Q: What does r2SCAN+U+rVV10 and HSE06 give for MoOF (P3m1)?
A: The highest longitudinal-optic (LO) polar mode frequency is 648 cm^-1.

Task: estimate the r2SCAN and HSE06 result for gadolinium scandate (P6$_{3}$/mmc).
Answer: highest longitudinal-optic (LO) polar mode frequency 706 cm^-1

Q: What does r2SCAN+U and HSE06 give for Mg(VO)$_{2}$(PO$_{4}$)$_{2}$ (P2$_{1}$/c)?
A: The highest longitudinal-optic (LO) polar mode frequency is 1214 cm^-1.

Task: estimate the r2SCAN+U and HSE06 result for Cs2CrF6 (Fm-3m).
Answer: highest longitudinal-optic (LO) polar mode frequency 655 cm^-1

Task: estimate the r2SCAN result for lithium orthothioborate (Pnma).
Answer: highest longitudinal-optic (LO) polar mode frequency 864 cm^-1

Q: What does r2SCAN give for LuYO$_{3}$ (C2)?
A: The highest longitudinal-optic (LO) polar mode frequency is 623 cm^-1.